Compound; Space group; Functional; Result
bismuth chloride; #59; HSE06+D3; "volume of the unit cell (Z = 2) 241.1 Å³; volume per atom 30.14 Å³"
TiW; Cmmm; CHGNet 0.3.0 (machine-learned potential); volume of the unit cell (Z = 2) 64.73 Å³
Cr6BSnSi; P-6; BLYP; volume of the unit cell (9 atoms) 116.7 Å³
Hg3(SeO4)(TeO3)2; #4; r²SCAN+rVV10; volume of the unit cell (32 atoms) 479.0 Å³